Computed values

Bi6AmO12 [R-3]
functional: r²SCAN
me* in the ab plane: 1.8 m0
c-axis electron effective mass: 13 m0

AcWO4Br [C2/m]
functional: r²SCAN
electron effective mass along a direction 2° from [100]: 1.7 m0
electron effective mass along b: 2.0 m0
electron effective mass me* at 2° from the (001) normal: 2.2 m0

Ga2UCl6 [P2_1/c]
functional: r2SCAN+U
me* along a: 32 m0

CsRb2CrF6 [P-1]
functional: r2SCAN+U
me* at 2° from [1−1−1]: 4.8 m0
me* at 19° from [01−1]: 8.1 m0
electron effective mass along a direction 18° from [100]: 11 m0

ordered ScBr0.5Cl1.5 [C2/m]
functional: r2SCAN+rVV10
electron effective mass along b: 0.87 m0

MgInUCl6 [P-31c]
functional: r2SCAN+U
me* in the ab plane: 3.2 m0
c-axis electron effective mass: 9.1 m0

C20H10ClFN2O [P-1]
functional: r2SCAN+rVV10
electron effective mass along a direction 2° from [100]: 3.0 m0
effective mass of electrons (10° from the normal to the a–c plane): 29 m0

BaLaScO4 [I4mm]
functional: r²SCAN
me* in the ab plane: 0.60 m0
c-axis electron effective mass: 0.93 m0

Ag2TiF6 [P42/mnm]
functional: r²SCAN
me* in the ab plane: 9.9 m0
c-axis electron effective mass: 4.1 m0

C2H6AlCl3Te [Pbcm]
functional: r2SCAN+rVV10
c-axis electron effective mass: 0.83 m0
me* along a: 1.1 m0
electron effective mass along b: 1.4 m0

ordered MgSe0.75S0.25 [R3m]
functional: r2SCAN+rVV10
me* in the ab plane: 0.24 m0
c-axis electron effective mass: 0.23 m0

SiBCNH3Cl5 [P2_1/m]
functional: r2SCAN+rVV10
effective mass of conduction electrons along a direction inclined 7° to the reciprocal lattice vector a*: 2.5 m0
electron effective mass along b: 3.0 m0
electron effective mass in a direction tilted 7 degrees from the c axis: 10 m0

K2GePoO6 [R3]
functional: r²SCAN
me* in the ab plane: 0.49 m0
c-axis electron effective mass: 1.6 m0

Ra2SeS [R-3m]
functional: r2SCAN+rVV10
me* in the ab plane: 0.44 m0
c-axis electron effective mass: 0.45 m0

LiSrB3S6 [Cc]
functional: r²SCAN
electron effective mass along b: 2.7 m0
effective mass of conduction electrons along a direction inclined 8° to the reciprocal lattice vector a*: 4.3 m0
electron effective mass in a direction tilted 8 degrees from the c axis: 7.5 m0

ordered CdI1.5Br0.5 [Pmm2]
functional: r2SCAN+rVV10
electron effective mass along b: 0.27 m0
me* along a: 0.28 m0
c-axis electron effective mass: 0.30 m0